| Crystal | Space group | Case | Theory | Cell volume per atom [Å3/atom] |
|---|---|---|---|---|
| Os₂Y | Fd-3m | - | r2SCAN | 18 |
| Ca(AsF3)(AsF6)2 | P212121 | - | r2SCAN | 15 |
| VSCl | C2/m | - | r2SCAN | 21 |
| AlReHf₂ | Fm-3m | - | r2SCAN | 18 |
| La₂₉As₂₄Te₄Se₃ | C2/m | - | r²SCAN+rVV10 | 31 |
| In₂AuCuPd₂Zr₂ | P-4m2 | - | r2SCAN | 18 |
| YNbF6 | C2/m | - | r2SCAN | 17 |
| InPdF₆ | P-1 | - | r2SCAN | 14 |
| Tl₄SeIF | P2₁/m | - | r²SCAN+rVV10 | 30 |
| OsNpPN | P4/nmm | - | r2SCAN | 16 |
| Tl₂MgSiSe₄ | I-42m | -1% biaxial strain in the (001) plane | HSE06 | 27 |
| InScSi₂O₇ | Imma | -2% biaxial strain in the (001) plane | PBEsol | 9 |
| Ta4NbFe | C2/m | - | HSE06 | 17 |
| Al2BiSb2 | Pmn21 | - | r2SCAN | 31 |
| Li2NiIn | F-43m | - | PBEsol | 14 |
| CrBe₁₁O₁₂ | P4₂/mmc | - | r²SCAN+U | 7 |